{"compound": "monoclinic Sr2PH", "space_group": "P2_1/c", "method": "r2SCAN+rVV10", "net magnetic moment μ [μ_B/atom]": 0.00}
{"compound": "hexagonal YCuSn", "space_group": "P6_3mc", "method": "r2SCAN+rVV10", "net magnetic moment μ [μ_B/atom]": 0.00}
{"compound": "tetragonal YZrBi", "space_group": "I4/mmm", "method": "r2SCAN+rVV10", "net magnetic moment μ [μ_B/atom]": 0.00}
{"compound": "orthorhombic ruthenium disulfide (RuS2)", "space_group": "Pnnm", "method": "DFT (r2SCAN)", "net magnetic moment μ [μ_B/atom]": 0.00}
{"compound": "trigonal Ti2CoRu2Si", "space_group": "P-3m1", "method": "DFT (r2SCAN)", "net magnetic moment μ [μ_B/atom]": 0.17}
{"compound": "tetragonal Sc2MnIr5B2", "space_group": "P4/mbm", "method": "DFT (r2SCAN)", "net magnetic moment μ [μ_B/atom]": 0.00, "observed": "saturation moment per atom 0.12 μB (approximate)"}
{"compound": "monoclinic Nb3NiO8", "space_group": "Cm", "method": "DFT (PBEsol)", "net magnetic moment μ [μ_B/atom]": 0.16}
{"compound": "trigonal Co2Pt", "space_group": "P-3m1", "system": "under biaxial strain of +2% in the (0001) plane, other dimensions fixed", "method": "r2SCAN-L", "net magnetic moment μ [μ_B/atom]": 1.30}
{"compound": "tetragonal Co4PtPd2Ni3", "space_group": "P4mm", "system": "pressurized to 15 GPa", "method": "hybrid DFT (HSE06)", "remark": "doubtful: the run may have ended in a false, metastable or unconverged electronic or spin state", "net magnetic moment μ [μ_B/atom]": 1.08}
{"compound": "tetragonal La3Mg5Ag2", "space_group": "P4/mbm", "method": "DFT (r2SCAN)", "net magnetic moment μ [μ_B/atom]": 0.10}
{"compound": "tetragonal FeCo4Ni4", "space_group": "I4/mmm", "method": "HISS", "net magnetic moment μ [μ_B/atom]": 1.50}
{"compound": "tetragonal MnFe2Rh9", "space_group": "P4/mmm", "method": "DFT (r2SCAN)", "net magnetic moment μ [μ_B/atom]": 0.41}
{"compound": "trigonal In2CoAu3Sn3", "space_group": "P3m1", "method": "DFT (r2SCAN)", "remark": "not the ground state", "net magnetic moment μ [μ_B/atom]": 0.24}
{"compound": "trigonal Nb4Mn6BeZn", "space_group": "P-3m1", "method": "DFT (r2SCAN)", "net magnetic moment μ [μ_B/atom]": 0.00}
{"compound": "trigonal MoMn8Ru3", "space_group": "P3m1", "method": "DFT (r2SCAN)", "net magnetic moment μ [μ_B/atom]": 0.00}
{"compound": "MnVO4", "space_group": "C2/c", "method": "r2SCAN+U", "net magnetic moment μ [μ_B/atom]": 0.00}
{"compound": "orthorhombic V6WAl", "space_group": "Amm2", "method": "DFT (r2SCAN)", "net magnetic moment μ [μ_B/atom]": 0.08}
{"compound": "FeNbF6", "space_group": "P-1", "method": "r2SCAN+U", "net magnetic moment μ [μ_B/atom]": 0.38}
{"compound": "Cs2Co2PtSe4", "space_group": "Fmmm", "method": "r2SCAN+rVV10", "net magnetic moment μ [μ_B/atom]": 0.00}
{"compound": "monoclinic Na2NpO2Br4", "space_group": "C2/m", "method": "r2SCAN+rVV10", "net magnetic moment μ [μ_B/atom]": 0.00}
{"compound": "orthorhombic Mn2Fe2Ni3", "space_group": "Imm2", "method": "DFT (r2SCAN)", "net magnetic moment μ [μ_B/atom]": 2.13}
{"compound": "TlPuSn2Br8", "space_group": "P2/m", "method": "r2SCAN+rVV10", "net magnetic moment μ [μ_B/atom]": 0.42}
{"compound": "orthorhombic ZrTaFe", "space_group": "Amm2", "method": "DFT (r2SCAN)", "net magnetic moment μ [μ_B/atom]": 0.00}
{"compound": "tetragonal Na2NiBr5", "space_group": "I4mm", "method": "DFT (PBEsol)", "net magnetic moment μ [μ_B/atom]": 0.12}